DFT results

* CoGaB2O6 in R-3, spin-unpolarized: RPA@r²SCAN (remark: doubtful: it includes the strain energy of another functional's geometry) E − E(FM start) -146.5 meV per Co atom